Calculated properties

Q: What does MS2 give for SrPdZn [#187] (remark: doubtful: the cell isn't fully relaxed)?
A: The unit cell volume (3 atoms) is 71.51 Å³.

Q: What does DFT (PBEsol) give for ScHfIr4 [#216]?
A: The unit-cell volume (Z = 4) is 392.1 Å³ and the volume per atom is 16.34 Å³.

Q: What does r2SCAN meta-GGA give for LaAgO3 [#62]?
A: The unit-cell volume is 285.0 Å³ and the number of atoms in the cell is 20.

Task: estimate the HSE06 hybrid DFT result for NbCoCu4 [#216] (remark: doubtful: a missing or small moment may come from starting with too little spin, or none).
Answer: cell volume (Z = 4) 297.6 Å³

Q: What does r2SCAN+rVV10 give for NaPd4P2 [#129]?
A: The unit cell volume is 216.6 Å³, the number of atoms in the cell is 14 and the volume per atom is 15.47 Å³.

Task: estimate the MACE-MPA-0 (machine-learned potential) result for TlNa2AgO2 [#139].
Answer: unit cell volume 213.4 Å³ and number of formula units Z 2

Task: estimate the r2SCAN meta-GGA result for Si3Ge3N8 [#166].
Answer: unit cell volume (hexagonal axes) 379.5 Å³ and number of atoms in the cell 42

Task: estimate the DFT (PBEsol) result for Pt5Au [P4/mmm].
Answer: volume of the conventional unit cell 92.11 Å³, number of formula units Z 1 and volume per atom 15.35 Å³